Calculated properties

Within hybrid DFT (HSE06), tetragonal La₅Pd₂Au (space group #140) is found to have a density of states within about 0.4 eV of the Fermi energy of 0.895 states/eV per atom. Mo3Al2C (space group P4132) (+1.6% uniaxial strain along [111], other dimensions held) was studied in SG4, where its density of states within about 0.4 eV of the Fermi energy equals 0.686 states/eV per atom.